Computed values

Crystal	Symmetry	Method	Result
InSb3Te6	#166	r2SCAN+rVV10	conventional cell volume (hexagonal axes) 1946 Å³; number of formula units Z 6
L21 Co2MnSn	-	B3LYP	conventional cell volume (16 atoms) 239.8 Å³
NpCl3	#176	DFT (r2SCAN)	conventional cell volume (Z = 2) 205.0 Å³
Pb3Sn3Se5S	#8	vdW-DF3-opt2	conventional cell volume 658.3 Å³; number of atoms in the cell 24
GaAu	#129	SCAN	conventional cell volume 68.17 Å³; number of atoms in the cell 4; volume per atom 17.04 Å³
Ac2HgCd	Fm-3m	DFT (r2SCAN)	conventional cell volume 532.0 Å³; number of atoms in the cell 16; volume per atom 33.25 Å³
SbBO3	R3c	r2SCAN+D4	conventional cell volume (hexagonal axes) 387.0 Å³; number of formula units Z 6; volume per atom 12.90 Å³
Ba2ZrTiO6	#25	DFT (PBEsol)	conventional cell volume 137.4 Å³; number of formula units Z 1